Laboratory data

## Ni3Al (Pm-3m, Cu3Au type)
Measured results
Sommerfeld coefficient: 26 mJ/(mol K²)

## Nb0.85Mo0.15 (Im-3m, bcc)
Measured results
Sommerfeld coefficient: 6.3 mJ/(mol K²)